formula & space group & system & method & remark & result & measured \\
\hline
Pt$_2$Ni$_5$V & Pbam & - & DFT-r2SCAN & - & shortest V–Ni bond length 2.53 Å; distance between nearest nickel atoms 2.54 Å; shortest Ni–Pt bond length 2.56 Å & - \\
PtPd$_3$Sr$_2$Si$_4$ & P-4m2 & - & DFT-r2SCAN & - & density of states at the Fermi level with spin-orbit coupling 0.43 per eV per atom & - \\
Sc3Fe4P4 & Immm & - & DFT-r2SCAN & - & Fe-site V$_{zz}$ -1.59 ×10²¹ V/m²; EFG asymmetry (Fe) 0.71 & - \\
GdInI6 & C2 & - & r2SCAN+rVV10 & - & Gd-site V$_{zz}$ 0.87 ×10²¹ V/m²; EFG asymmetry (Gd) 0.48; size of the Gd NMR quadrupolar coupling C$_Q$ 26.7 MHz; frequency of the uppermost Gd NQR line 13.9 MHz; In-site V$_{zz}$ -1.20 ×10²¹ V/m²; EFG asymmetry (In) 0.48 & - \\
h-BN & P63/mmc & Mn on B's site & DD-RSH-CAM & - & E(+/0) - E$_{VBM}$ 1.92 eV; E$_{CBM}$ - E(+/0) 4.81 eV; E(0/-) - E$_{VBM}$ 3.46 eV; E$_{CBM}$ - E(0/-) 3.28 eV; E(-/2-) - E$_{VBM}$ 6.52 eV; E$_{CBM}$ - E(-/2-) 0.22 eV & - \\
pyrite palladium dinitride(001) & - & 4.8 Å thick film & PBEsol+DMFT & - & maximum long-time d-shell magnetic moment in the paramagnetic phase 0.000 Bohr magnetons; instantaneous d-shell moment (maximum over sites) 0.872 Bohr magnetons & - \\
MgHg3SeTe3 & Amm2 & - & DFT-r2SCAN & - & atomic volume 33.5 Å^3/atom & - \\
ScBi$_2$O$_6$ & P321 & - & DFT-r2SCAN & - & shortest Bi–O bond length 2.09 Å; shortest Sc–O bond length 2.09 Å & - \\
3R-tantalum disulphide & - & biaxial ε$_∥$ = +2%, (0001) plane & HSE06+D3(BJ) & - & frequency of the lowest Γ-point optical mode (negative values denote imaginary frequencies) 239.2 cm^-1 & - \\
Sn$_3$In$_4$AgBa$_2$ & P-4m2 & - & DFT-r2SCAN & - & Ba-site V$_{zz}$ -2.52 ×10²¹ V/m²; EFG asymmetry (Ba) 0.18; size of the Ba NMR quadrupolar coupling C$_Q$ 14.4 MHz; frequency of the uppermost Ba NQR line 7.22 MHz; Ag-site V$_{zz}$ -5.37 ×10²¹ V/m²; EFG asymmetry (Ag) 0.00 & - \\
Ga$_2$Fe$_2$LaC & P4/mmm & - & DFT-r2SCAN & - & relative change in magnetic moment per unit volumetric strain, (dM/M)/(dV/V) 1.11; modulus of hydrostatic compression 118 GPa & - \\
NpTl$_3$Br$_2$F$_6$ & P-3m1 & - & DFT-r2SCAN & - & m$_h$* (ab plane) 0.72 m_0; hole effective mass along the c axis 0.36 m_0 & - \\
monoclinic lanthanum orthotantalate & - & native oxygen interstitial, growth conditions most conducive to defect formation & r2SCAN with HSE06 band edges & further charges may be stable & formation energy (E$_F$ = E$_g$/2) 2.10 eV & - \\
C14H11Cl3N4O2 & P-1 & - & r2SCAN+rVV10 & - & avg. Bader charge (C) 0.51 e; avg. Bader charge (H) 0.09 e; avg. Bader charge (O) -1.23 e; avg. Bader charge (N) -1.26 e; avg. Bader charge (Cl) -0.22 e & - \\
NaCl-type hafnium(IV) carbide & - & - & MS2 & - & bulk modulus B 258 GPa & bulk modulus 242 GPa (B1 NaCl, 298 K) \\
Ti5NbSn2 & I4/mmm & - & DFT-r2SCAN & - & ω$_p$ 2.73 eV; rms band velocity at the Fermi level 2.69 ×10⁵ m/s; ρ·λ 19.0 ×10⁻¹⁶ Ω m²; ħω_p,min 2.50 eV; maximum Drude plasma frequency 2.84 eV; resistivity × MFP along the best axis 17.5 ×10⁻¹⁶ Ω m² & - \\
RbMn2Cl5 & Cmcm & - & r2SCAN+U+rVV10 & - & rms atomic displacement of rubidium per Cartesian direction at 298 K 0.152 Å; rms atomic displacement of manganese per Cartesian direction at 298 K 0.125 Å; rms atomic displacement of chlorine per Cartesian direction at 298 K 0.136 Å & - \\
SrZrTeO6 & P-31c & at 300 K & DFT-r2SCAN & - & grain-interior phonon thermal conductivity parallel to a at 100 nm grain size 4.2 W/(m K); phonon thermal conductivity in the b direction inside one 100 nm grain 4.2 W/(m K); single-grain lattice thermal conductivity κ$_l$ (c axis, 100 nm grain) 2.4 W/(m K) & - \\
Be$_3$Cr & Pm-3m & - & DFT-r2SCAN & - & formation energy -0.07 eV atom⁻¹ & - \\
cubic antiperovskite Li$_3$SeF & - & - & r2SCAN, harmonic & - & maximum phonon energy ħω_max (r²SCAN) 593 cm^-1; minimum r2SCAN phonon frequency at cell-doubling zone-boundary points (negative if imaginary) 65 cm^-1; ratio of the frequencies just above and just below the lowest phonon gap in r2SCAN (1 for a gapless spectrum) 1; r2SCAN ω$_{tilt}$ of the octahedra (imaginary shown as negative) 65 cm^-1 & - \\
Bi$_2$Sr$_2$Te$_5$ & P-3m1 & at T = 300 K & r2SCAN+rVV10 & - & cubic anharmonicity of the forces at classical thermal amplitudes as a percentage of the harmonic term 21; 4ph percentage of the scattering rate of heat-carrying modes 8; percent of lattice heat conduction due to interband phonon tunneling 8 & - \\
Zn$_3$AuAg$_3$ & Cmmm & - & DFT-r2SCAN & - & unscreened free-carrier plasma energy ħω_p 6.42 eV; lowest unscreened intraband plasma energy over electric-field directions 5.73 eV; lowest-energy plasmon 8.02 eV; negative of the ratio of the real to the imaginary part of the permittivity at 633 nm 1.7; absorptance averaged over the solar spectrum in the opaque limit 17 %; visible light transmission (VLT) through a 10 nm film 26 % & - \\
Pd$_2$SrF$_{11}$ & I4/mcm & - & DFT-HSE06 & - & calculated bandgap energy 0.17 eV & - \\
ZrS2 & P63mc & - & rVV10 & - & atomic volume 23.4 Å^3/atom & - \\
cubic AgBr (100) on top of orthorhombic Ta$_3$N$_5$ (001) & - & - & r2SCAN+rVV10 & - & work of interfacial separation 1.06 J m-2; shortest interatomic distance across the interface 2.31 Å; interface dipole Δ 1.27 eV & - \\
BiSrO$_3$ & R3 & - & DFT-r2SCAN & - & largest ω$_{LO}$ among the polar modes 578 cm^-1 & - \\
AgCuSb$_2$Se$_4$ & Pmn2$_1$ & - & B3LYP & - & calculated direct gap E$_g$,dir 1.627 eV & - \\
AlZn$_3$Au$_4$ & I4/mmm & - & DFT-r2SCAN & - & unscreened free-carrier plasma energy ħω_p 8.76 eV; lowest unscreened intraband plasma energy over electric-field directions 8.55 eV; negative of the ratio of the real to the imaginary part of the permittivity at 633 nm 0.71; absorptance averaged over the solar spectrum in the opaque limit 21 %; visible light transmission (VLT) through a 10 nm film 19 %; width of the hyperbolic region 0.00 eV & - \\
Ga$_4$PtNi$_3$ & R3 & - & DFT-r2SCAN & - & avg. Bader charge (Ni) -0.24 e; avg. Bader charge (Pt) -1.11 e; avg. Bader charge (Ga) 0.46 e & - \\
SrMg2Au2Sn2 & R-3m & - & DFT-HSE06 & - & calculated bandgap energy 0.00 eV & - \\
Au4In3Ga4 & Immm & - & DFT-r2SCAN & - & N(E$_F$) 0.34 per eV per atom & - \\
AlIrV$_6$ & Pm-3 & silver substitutional on iridium, 1 of 4 replaced & DFT (LDA) & - & DOS near E$_F$ (about ±0.4 eV) 1.109 states/eV per atom & - \\